Computed values

Q: What does DFT (r2SCAN) give for ScAs on c-BN(001)?
A: The specific interfacial energy is 3.43 J/m².

Q: What does DFT (r2SCAN) give for Si(100) contacted by GdSi2, with segregated As?
A: The specific interfacial energy is 0.54 J/m².

Task: estimate the DFT (r2SCAN) result for Si(110) contacted by ZrSi2, with segregated Te.
Answer: specific interfacial energy 1.19 J/m²

Q: What does DFT (r2SCAN) give for GaN(000-1) contacted by TiH2?
A: The specific interfacial energy is -1.75 J/m².

Task: estimate the DFT (r2SCAN) result for InGaP2(110) contacted by YSb.
Answer: specific interfacial energy 0.30 J/m²

Task: estimate the DFT (r2SCAN) result for Si(110) contacted by ZrSi2, with segregated Mg.
Answer: specific interfacial energy 1.15 J/m²

Q: What does DFT (r2SCAN) give for SiGe(100) contacted by Sc?
A: The specific interfacial energy is -2.59 J/m².

Task: estimate the DFT (r2SCAN) result for β-Ga2O3(001) contacted by Pt3Sn.
Answer: specific interfacial energy 0.78 J/m²

Task: estimate the DFT (r2SCAN) result for AlGaN2(10-10) contacted by HfC.
Answer: specific interfacial energy 1.98 J/m²

Task: estimate the DFT (r2SCAN) result for ZnS(110) contacted by PtGe.
Answer: specific interfacial energy 0.85 J/m²

Q: What does DFT (r2SCAN) give for Si(111) contacted by VSi2, with segregated Bi?
A: The specific interfacial energy is 2.04 J/m².

Task: estimate the DFT (r2SCAN) result for InAlAs2(110) contacted by VH2.
Answer: specific interfacial energy 1.28 J/m²

Q: What does DFT (r2SCAN) give for Si(111) contacted by Hf5Ge3?
A: The specific interfacial energy is 0.68 J/m².

Task: estimate the DFT (r2SCAN) result for Ge(110) contacted by La3In.
Answer: specific interfacial energy -1.91 J/m²

Task: estimate the DFT (r2SCAN) result for Si(100) contacted by Ti2N.
Answer: specific interfacial energy 1.45 J/m²

Task: estimate the DFT (r2SCAN) result for GaAs(100) contacted by Ni3Sn4.
Answer: specific interfacial energy 0.84 J/m²